First-principles data

| crystal | space group | case | theory | undoped Seebeck coefficient at 300 K on which both scattering models agree [μV/K] |
|---|---|---|---|---|
| HfMoTeSe3 | P-3m1 | temperature: 300, bands: hse06 | derived from Boltzmann transport at a constant relaxation time (r2SCAN's bands fitted to HSE06's, with spin-orbit coupling), and from Boltzmann transport with scattering in proportion to the density of states (r2SCAN's bands fitted to HSE06's, with spin-orbit coupling) | 0.0 |